Compound	Space group	System	Theory	Calculated energy gap [eV]
KNaBa2S3	R3m	-	r2SCAN+rVV10	3.01
GeNTiV2	Cmcm	without spin polarization	DFT (r2SCAN)	0.00